Calculated properties

Mg$_4$Au$_2$Ga$_3$ in P$\bar{1}$ by r²SCAN -> unscreened free-electron (Drude) plasma energy 5.73 eV, smallest eigenvalue of the unscreened plasma frequency tensor 5.02 eV, lowest bulk plasmon energy 12.39 eV, localised surface plasmon Q factor (−ε$_1$/ε$_2$) for 633 nm light 0.65, absorptance averaged over the solar spectrum in the opaque limit 25 %, visible transmittance T$_{vis}$ at a film thickness of 10 nm 16 %
VRhPt$_2$ in P4/mmm by r²SCAN -> unscreened free-electron (Drude) plasma energy 5.28 eV, smallest eigenvalue of the unscreened plasma frequency tensor 5.00 eV, absorptance averaged over the solar spectrum in the opaque limit 33 %, visible transmittance T$_{vis}$ at a film thickness of 10 nm 9 %, hyperbolic spectral bandwidth Δ(ħω) 0.00 eV, mean imaginary part of the interband dielectric function from 800 to 2500 nm 48
Sr$_2$Ni$_3$ in Cmce by r²SCAN -> unscreened free-electron (Drude) plasma energy 2.53 eV, smallest eigenvalue of the unscreened plasma frequency tensor 1.77 eV, lowest bulk plasmon energy 8.79 eV, localised surface plasmon Q factor (−ε$_1$/ε$_2$) for 633 nm light 0.01, absorptance averaged over the solar spectrum in the opaque limit 47 %, visible transmittance T$_{vis}$ at a film thickness of 10 nm 28 %
ScRuPdSn in F$\bar{4}$3m by r²SCAN -> unscreened free-electron (Drude) plasma energy 4.58 eV, lowest bulk plasmon energy 14.15 eV, absorptance averaged over the solar spectrum in the opaque limit 49 %, visible transmittance T$_{vis}$ at a film thickness of 10 nm 31 %, mean imaginary part of the interband dielectric function from 800 to 2500 nm 21
Cu$_4$Au$_3$Ge in P4/mmm by r²SCAN -> unscreened free-electron (Drude) plasma energy 7.13 eV, smallest eigenvalue of the unscreened plasma frequency tensor 6.93 eV, localised surface plasmon Q factor (−ε$_1$/ε$_2$) for 633 nm light 1.4, absorptance averaged over the solar spectrum in the opaque limit 23 %, visible transmittance T$_{vis}$ at a film thickness of 10 nm 34 %, hyperbolic spectral bandwidth Δ(ħω) 0.00 eV
Mn$_3$Fe in Pmmm by r²SCAN -> unscreened free-electron (Drude) plasma energy 4.30 eV, smallest eigenvalue of the unscreened plasma frequency tensor 2.85 eV, lowest bulk plasmon energy 14.98 eV, absorptance averaged over the solar spectrum in the opaque limit 43 %, visible transmittance T$_{vis}$ at a film thickness of 10 nm 22 %, hyperbolic spectral bandwidth Δ(ħω) 0.00 eV
SrNi$_2$Ir in R3m by r²SCAN -> unscreened free-electron (Drude) plasma energy 2.65 eV, smallest eigenvalue of the unscreened plasma frequency tensor 1.43 eV, lowest bulk plasmon energy 7.52 eV, localised surface plasmon Q factor (−ε$_1$/ε$_2$) for 633 nm light 0.40, absorptance averaged over the solar spectrum in the opaque limit 43 %
CuAu in Pmma by r²SCAN -> unscreened free-electron (Drude) plasma energy 8.31 eV, smallest eigenvalue of the unscreened plasma frequency tensor 7.92 eV, localised surface plasmon Q factor (−ε$_1$/ε$_2$) for 633 nm light 1.1, absorptance averaged over the solar spectrum in the opaque limit 22 %, visible transmittance T$_{vis}$ at a film thickness of 10 nm 39 %, hyperbolic spectral bandwidth Δ(ħω) 0.00 eV
Pd$_9$Ga$_2$Sb in P4/mmm by r²SCAN -> unscreened free-electron (Drude) plasma energy 3.27 eV, smallest eigenvalue of the unscreened plasma frequency tensor 3.12 eV, localised surface plasmon Q factor (−ε$_1$/ε$_2$) for 633 nm light 0.25, absorptance averaged over the solar spectrum in the opaque limit 36 %, visible transmittance T$_{vis}$ at a film thickness of 10 nm 15 %, hyperbolic spectral bandwidth Δ(ħω) 0.00 eV
BaTa$_5$O$_8$ in P4/m by r²SCAN -> unscreened free-electron (Drude) plasma energy 2.42 eV, smallest eigenvalue of the unscreened plasma frequency tensor 2.11 eV, lowest bulk plasmon energy 0.82 eV, onset of interband transitions 0.82 eV, width of the transparent window on the high-energy side of the plasmon 0.01 eV, absorptance averaged over the solar spectrum in the opaque limit 69 %
Zr$_2$TiAuN in P4/mmm by r²SCAN -> unscreened free-electron (Drude) plasma energy 3.00 eV, smallest eigenvalue of the unscreened plasma frequency tensor 2.84 eV, lowest bulk plasmon energy 13.59 eV, absorptance averaged over the solar spectrum in the opaque limit 47 %, visible transmittance T$_{vis}$ at a film thickness of 10 nm 24 %, hyperbolic spectral bandwidth Δ(ħω) 0.00 eV
La$_2$IrPd$_3$Ge$_4$ in P4mm by r²SCAN -> unscreened free-electron (Drude) plasma energy 4.17 eV, smallest eigenvalue of the unscreened plasma frequency tensor 2.37 eV, lowest bulk plasmon energy 13.06 eV, localised surface plasmon Q factor (−ε$_1$/ε$_2$) for 633 nm light 0.46, absorptance averaged over the solar spectrum in the opaque limit 41 %, visible transmittance T$_{vis}$ at a film thickness of 10 nm 44 %